DFT results

Cr2SeSCl2 in Pmm2, no. 25 | r2SCAN+rVV10 shifted to the HSE06 gap | refractive index at long wavelengths 2.82 | electronic permittivity 7.96 | birefringence at long wavelengths 0.956 | birefringence at 589 nm 0.487 | onset of direct absorption at 1 per μm 1.46 eV | theoretical onset above band gap 0.10 eV
ordered Ba0.75Ca0.25Pt2 in R3m, no. 160 | DFT (r2SCAN) | unscreened plasma energy of free electrons 3.64 eV | least unscreened plasma energy over polarisations 3.56 eV | lowest plasmon 11.55 eV | sunlight absorbed by an opaque piece 45 % | daylight through a 10 nm film 21 % | width of hyperbolic range 0.00 eV
InAuPt2Ba8 in P2/m, no. 10 | DFT (r2SCAN) | resistivity times mean free path along worst axis 64.4 ×10⁻¹⁶ Ω m²
Al2Te3 in I41md, +2.4% uniaxial strain along [110] | hybrid DFT (HSE06) | lattice constant a 7.761 Å | lattice constant c 11.97 Å | density 4.028 g/cm³ | mean distance to the nearest neighbour 2.603 Å | shortest distance from Al to its first shell of neighbours 2.579 Å | longest distance from Al to its first shell of neighbours 2.682 Å [experiment: unstrained Al2Te3 (disordered-vacancy wurtzite type, P63mc): density = 4.54 g/cm³]
VTaC in P3m1, no. 156 | DFT (r2SCAN) | interband ε2 (0.5 eV) 65 | interband ε2 (0.75 eV) 50 | interband ε2 (1 eV) 38 | interband ε2 (1.25 eV) 30 | interband ε2 (1.5 eV) 27 | interband ε2 (2 eV) 22
Eu(ClO4)3 in P63/m, (10-10) surface, ending in half a plane of O over half a plane of O and Cl, from the bulk band edges | DFT (r2SCAN) | surface electron affinity 8.74 eV
BiPd8Sr3 in R3m, no. 160 | DFT (r2SCAN) | theoretical band gap with spin-orbit coupling 0.00 eV
Gd4CaON4 in I4/m, no. 87 | DFT (r2SCAN) | effective density of valence states at 300 K 8.4e+18 per cm³ | distance to the next valence band of its spin 0.12 eV | distance to the valence top of the other spin 0.83 eV